Calculated properties

K2NaCrO4 (I-4) was studied in r2SCAN+U, where its elastic stiffness constant C16 equals -0.6 GPa. Within r²SCAN, Sc2Co3Pt (R-3m) is found to have a magnitude of the Sc spin magnetic moment with spin-orbit coupling of 0.35 μB, a magnitude of the Co spin magnetic moment with spin-orbit coupling of 1.67 μB and a net μ_spin (SOC) of 3.41 μB per formula unit. The point defect P_S (next to 3 Sn) in HfSnS2Se2 (C2/m) (substituted fraction x = 1/8) was studied in LAK (remark: doubtful: it includes the strain energy of another functional's geometry), where its energy of substitution equals 2.47 eV. Within r2SCAN with HSE06 band edges, the point defect P_i in anti-bixbyite Mg3P2 (remark: further charges may be stable) is found to have a zero-phonon line for electron capture in charge state +3 of 1.36 eV, a relaxation energy E_rel (electron capture, initial charge +3) of 0.57 eV, a mean phonon energy of the q → q − 1 electron-capture transition with q = +3 of 28 meV, a lower-bound Huang-Rhys factor for capture of an electron by the defect with charge +3 of 20.6, a classical barrier for nonradiative electron capture in the +3 charge state of 0.27 eV and a luminescence peak if a centre of charge +3 captures an electron radiatively of 0.79 eV. Cu3Au-type Mn3Ge (-2% biaxial strain parallel to (001)) was studied in r²SCAN, where its total magnetic moment per atom equals 2.31 μB per atom. Experimentally, unstrained Mn3Ge (D0_22, I4/mmm) has a saturation moment per atom of 0.23 μB (298 K, composition Mn3.4Ge). Within r²SCAN, Sc2Se2S (Immm) (at 600 K) is found to have a median vg of heat-carrying phonons along the direction of lowest κ of 2.0 km s⁻¹ and a median τph (heat carriers, lowest-κ direction) of 14 ps. Conduction-band electrons in InTiSbO6 (P-31c) was studied in r2SCAN + spin-orbit coupling, where its Seebeck coefficient S at T = 900 K and doping concentration 1e+18 cm⁻³ equals -802 μV K⁻¹, its Seebeck coefficient S at T = 900 K and doping concentration 1e+19 cm⁻³ equals -604 μV K⁻¹, its Seebeck coefficient S at T = 900 K and doping concentration 1e+20 cm⁻³ equals -407 μV K⁻¹ and its Seebeck coefficient S at T = 900 K and doping concentration 1e+21 cm⁻³ equals -218 μV K⁻¹. Within r²SCAN, Li4Ga (R-3m) is found to have a 4s-projected electron count per Ga site in the occupied bands of 1.5, a centroid of the occupied Ga 4s PDOS (EF = 0) of -5.79 eV, a 4p-projected electron count per Ga site in the occupied bands of 3.3 and a centroid of the occupied Ga 4p PDOS (EF = 0) of -1.16 eV. tetragonal TaMoN(001) on a TaN(10-10) [P-6m2] substrate was studied in r2SCAN+rVV10, where its work of separation equals 1.55 J/m², its shortest interfacial contact distance equals 2.42 Å and its contact potential difference equals -2.73 eV. Within r²SCAN, BeSiAsP (Cc) is found to have a modulus of rigidity of 70.1 GPa, a Young's modulus of 168 GPa, a ν of 0.20, a theoretical density of 3.34 g/cm^3, a bulk modulus of 91.6 GPa and a universal anisotropy of 0.28. Within HSE06, the point defect Na_i in Na3AsS3 (P213) (remark: further charges may be stable) is found to have a (0/1+) level relative to the valence band maximum of 2.30 eV and a (0/1+) level's depth below the conduction band minimum of 1.13 eV. Within r²SCAN, La3Pd6Ga2 (Im-3m) is found to have a volume of 20.3 Å^3/atom.